Computed values

We ran r2SCAN on AgHfMgB₃ in R-3m, No. 166 and found that its unit cell volume (hexagonal axes, Z = 6) is 431.3 Å³. We ran r2SCAN on CaSr₂BN₃ in P4/mmm, No. 123 and found that its unit cell volume is 115.7 Å³ and its number of atoms in the cell is 7. We ran r2SCAN on Al₄NiFe₃ in P4/mmm, No. 123 and found that its unit cell volume (Z = 1) is 100.6 Å³. When Mo2As3 in C2/m is calculated with r2SCAN, the unit cell volume (Z = 4) is 348.8 Å³. We ran PBEsol on Pd₃Pt₆ScY₂ in C2/m, No. 12 and found that its unit cell volume (Z = 2) is 391.2 Å³. We ran PET-MAD-S 1.6 (machine-learned potential) on ordered Mg₀.₅Hg₀.₅SnTe₂ in P2/m, No. 10 and found that its unit cell volume (8 atoms) is 239.8 Å³. When AlNi₄Fe₅ in P4/m, No. 83 is calculated with r2SCAN, the unit cell volume is 115.4 Å³ and the number of atoms in the cell is 10. When AlPd₂ in Pnma, No. 62 is calculated with rev-vdW-DF2, the unit cell volume is 173.6 Å³ and the number of formula units Z is 4.